Formula	Symmetry	Functional	Refractive index at 589 nm (nearly perpendicular to the bc plane)	Refractive index at 589 nm (at 6° from c)	Refractive index at 589 nm (along b)
Ca1 Cd1 I4	No. 12	r²SCAN+rVV10 shifted to the HSE06 gap	2.16	2.19	2.19